With r2SCAN, we obtain for GaFe6Sb3 (No. 123) (remark: the magnetic order is undecided) a magnetic moment of 0.00 μB per atom. Calculations on FeTi10As5 (No. 97) with r2SCAN yield a magnetic moment of 0.00 μB per atom. Calculations on AuPt2Ti3 (No. 123) (at the lattice parameters of Sc3Pt2Au) with PBEsol+SOC yield a magnetic moment of 0.32 μB per atom. With r2SCANh, we obtain for MoW7SnMg23O48 (No. 1) a magnetic moment of 0.00 μB per atom.